| Formula | Space group | Method | Remark | Total spin moment per formula unit [μB] |
|---|---|---|---|---|
| In₂C₃N₆ | C2/m | r²SCAN+rVV10 | - | 0.00 |
| Ce₃PN₅ | I4/mcm | r2SCAN | - | 2.00 |
| Fe₅O₆ | P-1 | r²SCAN+U | - | 0.00 |
| Co5Pt | Cmmm | rVV10 | - | 8.47 |
| MgAg₂GeTe₄ | I-42m | HSE06+D3 | - | 0.00 |
| In₂Sr₃P₄ | Pnnm | r2SCAN | - | 0.00 |
| Sn₂CaSr₂N₂ | P2₁/m | r2SCAN | - | 0.00 |
| Ba₂KIO₆ | Fm-3m | r2SCAN | - | 0.00 |
| GeVCSn | P3m1 | PBEsol | another spin order may be lower | 1.40 |
| Ba2FeGeO6 | R-3m | r²SCAN+U | - | 0.00 |
| GaMnCuS₃ | I-42d | r2SCAN | - | 0.00 |
| PdCoFe₂ | P4/mmm | PBEsol | another spin order may be lower | 7.39 |
| MnZn₂O₃ | Cm | r²SCAN+U | - | 0.00 |
| YI₃ | P6₃/mmc | HSE06+D3 | - | 0.00 |
| Bi₂FeCoO₈ | Cmmm | PBEsol | doubtful: the run may have ended in a false, metastable or unconverged electronic or spin state; another spin order may be lower | 4.26 |
| Cu₃SiS₄ | Pmn2₁ | PBE | - | 0.00 |
| BeMgGeSiN₄ | Pc | r2SCAN | - | 0.00 |
| Ni₂Pd₃MnFe₂ | Amm2 | vdW-DF2 | not the ground state | 12.61 |
| ilmenite TiCdO₃ | - | HSE06 | - | 0.00 |
| Au₃Ni₃Mn₂ | Pmmm | HSE06 | another spin order may be lower | 11.90 |
| BeLi₂SiS₄ | I-4 | HSE06 | - | 0.00 |
| SmAl₃B₄O₁₂ | R32 | r2SCAN | 4f moments left out | 0.00 |
| VBaTlO₄ | Pnma | r2SCAN | - | 0.00 |
| CuPd₂Hf | I4/mmm | r2SCAN | - | 0.00 |